Computed values

Task: estimate the DFT-HSE06 result for orthorhombic zinc indium antimonide ZnInSb [Pnma, orthorhombic].
Answer: calculated SOC-corrected band gap 0.00 eV

Q: What does DFT-r2SCAN give for monoclinic copper chromium hafnium sulfide CuCrHfS₄ [Cm, monoclinic] (T/K = 300)?
A: The upper cut-off frequency enclosing 50% of the integrated spectral thermal conductivity κ(ω) is 35 cm^-1 and the upper cut-off frequency enclosing 90% of the integrated spectral thermal conductivity κ(ω) is 115 cm^-1.

Task: estimate the DFT-r2SCAN result for cubic titanium silicide Ti₃Si [Pm-3n, cubic] (remark: the magnetic order is undecided).
Answer: highest magnetic moment on any atom 0.48 μB, μ_0M_s 0.00 T, absolute spin polarisation at the Fermi level 0.00 % and FM stabilisation energy against the most favourable competing order -3 meV per magnetic atom

Task: estimate the r2SCAN with HSE06 band edges result for a H interstitial in cubic Ba₂DySbO₆ [Fm-3m, cubic] (under the most favorable growth conditions for the defect).
Answer: formation energy at the VBM for charge state +1 -1.30 eV and formation energy at the VBM for charge state -1 6.77 eV

Task: estimate the DFT-r2SCAN result for hexagonal Mg-Zn compound MgZn₅ [P-6m2, hexagonal].
Answer: c-axis resistivity scaling figure of merit (ρ_0λ) 11.61 10⁻¹⁶ Ω m²

Task: estimate the DFT-r2SCAN result for amorphous SiO₂-SrO-B₂O₃-Al₂O₃ (molar ratio 66.3:19.4:8.6:5.7) (remark: a learned potential made the glass).
Answer: static dielectric constant 5.702

Task: estimate the DFT-r2SCAN result for tetragonal nickel copper arsenide NiCuAs [P4/nmm, tetragonal].
Answer: elastic constant C11 187 GPa, elastic constant C12 89.9 GPa, elastic constant C13 112 GPa, elastic constant C33 251 GPa, elastic constant C44 21.2 GPa and elastic constant C66 29.2 GPa

Task: estimate the r2SCAN+rVV10 result for hexagonal rubidium tin phosphide RbSnP [P6₃mc, hexagonal].
Answer: D_calc 4.21 g/cc, energy relative to the most stable decomposition products -27 meV/atom and cohesive energy (E_coh) 3.06 eV per atom

Task: estimate the r2SCAN+rVV10 result for monoclinic C₁₈H₁₂N₂O₂Pt [P2₁/c, monoclinic].
Answer: calculated minimum direct energy gap 1.68 eV and calculated SOC-corrected band gap 1.50 eV

Task: estimate the DFT-r2SCAN result for orthorhombic Zr-Nb-Mo compound ZrNbMo₁₄ [Cmmm, orthorhombic].
Answer: average net Bader charge per Zr atom 1.18 e, average net Bader charge per Nb atom 0.61 e and average net Bader charge per Mo atom -0.13 e

Q: What does DFT-r2SCAN give for monoclinic gadolinium cobalt silicide Gd₂CoSi₂ [C2/m, monoclinic]?
A: The highest magnetic moment on any atom is 7.26 μB, the μ_0M_s is 1.68 T, the absolute spin polarisation at the Fermi level is 22 % and the FM stabilisation energy against the most favourable competing order is -15 meV per magnetic atom.

Task: estimate the DFT-HSE06 result for TiSi2O6 [C2].
Answer: calculated min. direct gap 6.189 eV